Simulation summary

RuMoTi3 (No. 63) was studied in r²SCAN, where its magnetic moment per formula unit equals 1.08 μB.
Within r²SCAN, PdV2O4 (Imma) (remark: another spin order may be lower) is found to have a magnetic moment per formula unit of 3.84 μB.
Within r²SCAN, VTiC2 (No. 59) is found to have a magnetic moment per formula unit of 0.00 μB.
Within r²SCAN, half-Heusler SnCoNb is found to have a magnetic moment per formula unit of 0.00 μB.
PaB12 (No. 194) was studied in r²SCAN, where its magnetic moment per formula unit equals 0.00 μB.
Within r²SCAN, CdMg3S4 (No. 215) is found to have a magnetic moment per formula unit of 0.00 μB.
Within r²SCAN, Cu6MnTaTe8 (F-43m) is found to have a magnetic moment per formula unit of 0.00 μB.
Within r²SCAN+rVV10, IrRhLi2 (No. 187) (remark: the magnetic order is undecided) is found to have a magnetic moment per formula unit of 0.27 μB.
Al2CuAgTe4 (No. 82) was studied in r²SCAN+rVV10, where its magnetic moment per formula unit equals 0.00 μB.
Within GGA-PBE, NiO2 (P-3m1) is found to have a magnetic moment per formula unit of 0.00 μB.
Within r²SCAN, TlRb2AsO3 (No. 198) is found to have a magnetic moment per formula unit of 0.00 μB.
BeLa2O4 (No. 62) was studied in HSE, where its magnetic moment per formula unit equals 0.00 μB.
PuK3Cl6 (No. 148) was studied in r²SCAN+U, where its magnetic moment per formula unit equals 5.0 μB.
cadmium hydroxyfluoride (No. 160) was studied in r²SCAN+D4, where its magnetic moment per formula unit equals 0.00 μB.
Within r²SCAN, Mn6MgO12 (No. 9) is found to have a magnetic moment per formula unit of 0.00 μB.
Within PBE+U, Cd6Gd2Si3 (No. 189) is found to have a magnetic moment per formula unit of 0.00 μB.